First-principles data

| Formula | Space group | Theory | Result |
|---|---|---|---|
| rubidium vanadium antimonide (RbV3Sb5) | P6/mmm | DFT-PBEsol | unit cell volume (Z = 1) 234.1 Å³ |
| intermetallic Zr5Au3 | P4/mmm | hybrid DFT (HSE06) | volume of the unit cell 166.0 Å³; number of formula units Z 1 |
| B2 ZrOs | - | SevenNet-0 (machine-learned potential) | unit cell volume (2 atoms) 35.72 Å³ |
| wurtzite InAs | P6_3mc | r2SCAN+D3(BJ) | cell volume (4 atoms) 112.0 Å³ |
| K2CrOF5 | Cmcm | r2SCAN+U | cell volume V (36 atoms) 540.0 Å³ |
| MnIn2Cl2F2 | C2/m | r2SCAN+U+rVV10 | unit-cell volume (14 atoms) 300.3 Å³; volume per atom 21.45 Å³ |
| ordered ZnS0.5Se0.5 | Ima2 | Stillinger-Weber (force field) | cell volume V (32 atoms) 687.1 Å³ |
| intermetallic SrPtGa3 | I4mm | DFT-PBEsol | conventional cell volume 200.6 Å³; number of formula units Z 2; volume per atom 20.06 Å³ |